First-principles data

Boltzmann equation in r2SCAN run on ZnIn2Se4 [I-4] finished: share of the lattice thermal conductivity that is tunnelling between modes at 300 K by the Boltzmann equation in r2SCAN = 1.00 %, ratio of the best direction's lattice thermal conductivity to the worst's at 300 K by the Boltzmann equation in r2SCAN = 1.18, lattice thermal conductivity in its worst direction at 300 K by the Boltzmann equation in r2SCAN = 4.79 W/(m K), mean width of the phonons, as a share of their frequency, at 300 K by the Boltzmann equation in r2SCAN = 0.90 %, mean lattice thermal conductivity at 300 K by the Boltzmann equation in r2SCAN = 5.07 W/(m K)
r2SCAN run on CoRhZnSn [F-43m, no. 216] finished: reflectance (450 nm) = 45 %, reflectance (550 nm) = 54 %, reflectance (633 nm) = 56 %, reflectance (650 nm) = 57 %
HSE06 run on AcCoSbO6 [C2, no. 5] finished: theoretical least direct gap = 3.13 eV, theoretical band gap with spin-orbit coupling = 3.12 eV
r2SCAN run on K5U2O4F9 [C2/c, no. 15] finished: mean Bader basin volume (K) = 19.5 Å³, mean Bader basin volume (U) = 14.0 Å³, mean Bader basin volume (O) = 17.7 Å³, mean Bader basin volume (F) = 15.7 Å³
SevenNet-l3i5 (machine-learned potential) run on ScHfGa6 [P4/mmm, no. 123], neutral Hf on the Sc site, 32-atom cell, chemical potentials of the pure elements finished: formation energy = 0.5 eV
HSE06 run on GaNbO4 [C2/m, no. 12], biaxially strained by +4.5% in the (001) plane finished: theoretical smallest direct gap = 5.098 eV
r2SCAN run on Sc4Os3Ru3Co2 [R-3m], 1 + 1 superlattice finished: volume = 16 Å³ per atom
r2SCAN run on Nb2RhCu [P4/mmm, no. 123] finished: states at the Fermi level per eV per atom of its element (Nb 4d) = 0.91, states at the Fermi level per eV per atom of its element (Rh 4d) = 0.52, states at the Fermi level per eV per atom of its element (Cu 3d) = 0.16
HSEsol run on Al2SiTe [I-42d, no. 122] finished: theoretical band gap = 1.5 eV
r2SCAN run on Pd2AuZn3 [P4/mmm, no. 123] finished: states at the Fermi level per eV per atom of its element (Pd 4d) = 0.17, states at the Fermi level per eV per atom of its element (Au 5d) = 0.075, states at the Fermi level per eV per atom of its element (Zn 3d) = 0.006
r2SCAN run on Ni2Pt5Zn [Pbam, no. 55] finished: field gradient Vzz (Ni) = 3.88 ×10²¹ V/m², quadrupole coupling size (Ni) = 15.2 MHz, highest NQR line (Ni) = 7.99 MHz, field gradient Vzz (Zn) = -2.79 ×10²¹ V/m², field gradient's asymmetry (Zn) = 0.35
r2SCAN run on Hf2TiFe3 [P4/mmm, no. 123] finished: mean Bader basin volume (Hf) = 13.4 Å³, mean Bader basin volume (Ti) = 10.1 Å³, mean Bader basin volume (Fe) = 16.7 Å³
WC run on ScInSSe [R3m, no. 160] (remark: doubtful: it includes the strain energy of another functional's geometry) finished: formation energy = -1.3 eV per atom
PBEsol run on Sc2ZrZnCu2Al3 [Amm2] finished: volume = 17 Å³ per atom
r2SCAN+rVV10 run on a-Si0.3B0.15N0.4H0.15 (ρ = 2.541 g/cm³) (remark: a learned potential made the glass) finished: harmonic heat capacity (500 K) = 1.12 J/(g K), harmonic heat capacity (600 K) = 1.22 J/(g K)
HSE06 run on Mg7Sn2Bi2 [Cmmm, no. 65] finished: theoretical band gap = 0.1 eV